Ca2Ga2Se2S3 (P-3m1), calculated at 300 K by r²SCAN+rVV10 => cubic anharmonic force as a percentage of the harmonic force at classical thermal displacements 19, % of heat-carrying phonon scattering from 4ph processes 7, percentage contribution of tunneling to thermal conductivity 2
Ba2NiZrS5 (Cmc21), at 600 K by r²SCAN+rVV10 => cubic anharmonic force as a percentage of the harmonic force at classical thermal displacements 28, % of heat-carrying phonon scattering from 4ph processes 19, percentage contribution of tunneling to thermal conductivity 24
MgAs2O6 (P-31m), calculated at 600 K by r2SCAN => cubic anharmonic force as a percentage of the harmonic force at classical thermal displacements 14, % of heat-carrying phonon scattering from 4ph processes 8, percentage contribution of tunneling to thermal conductivity 5
Zr3O3N2 (Cm), at 300 K by r2SCAN => cubic anharmonic force as a percentage of the harmonic force at classical thermal displacements 13, % of heat-carrying phonon scattering from 4ph processes 7, percentage contribution of tunneling to thermal conductivity 4
YVO4 (I41/amd), calculated at 300 K by r2SCAN => cubic anharmonic force as a percentage of the harmonic force at classical thermal displacements 14, % of heat-carrying phonon scattering from 4ph processes 8, percentage contribution of tunneling to thermal conductivity 5
LaV(PO4)2 (C2), calculated at 600 K by r²SCAN+U => cubic anharmonic force as a percentage of the harmonic force at classical thermal displacements 19, % of heat-carrying phonon scattering from 4ph processes 17, percentage contribution of tunneling to thermal conductivity 31
Ba2SnSb2 (Cmc21), calculated at 300 K by r²SCAN+rVV10 => cubic anharmonic force as a percentage of the harmonic force at classical thermal displacements 21, % of heat-carrying phonon scattering from 4ph processes 6, percentage contribution of tunneling to thermal conductivity 8
Mg5CdO6 (C2/m), calculated at 600 K by r2SCAN => cubic anharmonic force as a percentage of the harmonic force at classical thermal displacements 19, % of heat-carrying phonon scattering from 4ph processes 12
RuSi4P4 (P1), at 600 K by r2SCAN => cubic anharmonic force as a percentage of the harmonic force at classical thermal displacements 18, % of heat-carrying phonon scattering from 4ph processes 5, percentage contribution of tunneling to thermal conductivity 1
SrPd4O8 (R-3m), calculated at 600 K by r2SCAN => cubic anharmonic force as a percentage of the harmonic force at classical thermal displacements 23, % of heat-carrying phonon scattering from 4ph processes 9, percentage contribution of tunneling to thermal conductivity 10
Sm4N2S3 (C2/m), calculated at 300 K by r2SCAN => cubic anharmonic force as a percentage of the harmonic force at classical thermal displacements 15, % of heat-carrying phonon scattering from 4ph processes 7, percentage contribution of tunneling to thermal conductivity 1
InSbSe (Cm), calculated at 300 K by r²SCAN+rVV10 => cubic anharmonic force as a percentage of the harmonic force at classical thermal displacements 19, % of heat-carrying phonon scattering from 4ph processes 15, percentage contribution of tunneling to thermal conductivity 1
CuAuF4 (P-1), at 300 K by r2SCAN => cubic anharmonic force as a percentage of the harmonic force at classical thermal displacements 23, % of heat-carrying phonon scattering from 4ph processes 17, percentage contribution of tunneling to thermal conductivity 20
MgV2O5 (Cmcm), calculated at 600 K by r²SCAN+U => cubic anharmonic force as a percentage of the harmonic force at classical thermal displacements 21, % of heat-carrying phonon scattering from 4ph processes 28, percentage contribution of tunneling to thermal conductivity 20
β-ZnP2, calculated at 600 K by r2SCAN => cubic anharmonic force as a percentage of the harmonic force at classical thermal displacements 22, % of heat-carrying phonon scattering from 4ph processes 11, percentage contribution of tunneling to thermal conductivity 3
BaSi6ON8 (Imm2), calculated at 300 K by r2SCAN => cubic anharmonic force as a percentage of the harmonic force at classical thermal displacements 11, % of heat-carrying phonon scattering from 4ph processes 10, percentage contribution of tunneling to thermal conductivity 2
CoGaAlO4 (P4122), calculated at 300 K by r²SCAN+U => cubic anharmonic force as a percentage of the harmonic force at classical thermal displacements 14, % of heat-carrying phonon scattering from 4ph processes 2, percentage contribution of tunneling to thermal conductivity 3
CoGa2S4 (I-42m), calculated at 300 K by r2SCAN => cubic anharmonic force as a percentage of the harmonic force at classical thermal displacements 18, % of heat-carrying phonon scattering from 4ph processes 6, percentage contribution of tunneling to thermal conductivity 1
CrRh3 (Pm-3m), at 300 K by r2SCAN => cubic anharmonic force as a percentage of the harmonic force at classical thermal displacements 14, % of heat-carrying phonon scattering from 4ph processes 18, percentage contribution of tunneling to thermal conductivity 1
BaSr2Te3 (P-3m1), calculated at 300 K by r²SCAN+rVV10 => cubic anharmonic force as a percentage of the harmonic force at classical thermal displacements 21, % of heat-carrying phonon scattering from 4ph processes 15, percentage contribution of tunneling to thermal conductivity 2
MgPd3O6 (Cmmm), at 600 K by r2SCAN => cubic anharmonic force as a percentage of the harmonic force at classical thermal displacements 18, % of heat-carrying phonon scattering from 4ph processes 16, percentage contribution of tunneling to thermal conductivity 4
ZnMoO4 (P21/c), at 300 K by r2SCAN => cubic anharmonic force as a percentage of the harmonic force at classical thermal displacements 15, % of heat-carrying phonon scattering from 4ph processes 21, percentage contribution of tunneling to thermal conductivity 25
C2HN3 (Cmc21), at 600 K by r2SCAN => cubic anharmonic force as a percentage of the harmonic force at classical thermal displacements 12, % of heat-carrying phonon scattering from 4ph processes 12
orthorhombic VO(SO4), calculated at 300 K by r²SCAN+U => cubic anharmonic force as a percentage of the harmonic force at classical thermal displacements 13
HgMoO4 (C2/c), calculated at 300 K by r2SCAN => cubic anharmonic force as a percentage of the harmonic force at classical thermal displacements 15, % of heat-carrying phonon scattering from 4ph processes 13, percentage contribution of tunneling to thermal conductivity 7
YBS3 (P21/c), calculated at 300 K by r2SCAN => cubic anharmonic force as a percentage of the harmonic force at classical thermal displacements 16, % of heat-carrying phonon scattering from 4ph processes 5, percentage contribution of tunneling to thermal conductivity 9
CaCu3O4 (Pm-3n), calculated at 600 K by r2SCAN => cubic anharmonic force as a percentage of the harmonic force at classical thermal displacements 27, % of heat-carrying phonon scattering from 4ph processes 9, percentage contribution of tunneling to thermal conductivity 10
Li2HfF6 (P-31m), calculated at 300 K by r2SCAN => cubic anharmonic force as a percentage of the harmonic force at classical thermal displacements 20, % of heat-carrying phonon scattering from 4ph processes 10, percentage contribution of tunneling to thermal conductivity 12
VOBr (Pmmn), calculated at 300 K by r²SCAN+U+rVV10 => cubic anharmonic force as a percentage of the harmonic force at classical thermal displacements 16, % of heat-carrying phonon scattering from 4ph processes 19, percentage contribution of tunneling to thermal conductivity 1
Sr2CoO2Cl2 (I4/mmm), at 600 K by r²SCAN+U => cubic anharmonic force as a percentage of the harmonic force at classical thermal displacements 24, % of heat-carrying phonon scattering from 4ph processes 17, percentage contribution of tunneling to thermal conductivity 15
Gd2GeO5 (Pnma), calculated at 300 K by r2SCAN => cubic anharmonic force as a percentage of the harmonic force at classical thermal displacements 15, % of heat-carrying phonon scattering from 4ph processes 4, percentage contribution of tunneling to thermal conductivity 7
BiTeSe (C2/m), calculated at 600 K by r²SCAN+rVV10 => cubic anharmonic force as a percentage of the harmonic force at classical thermal displacements 28, % of heat-carrying phonon scattering from 4ph processes 17, percentage contribution of tunneling to thermal conductivity 11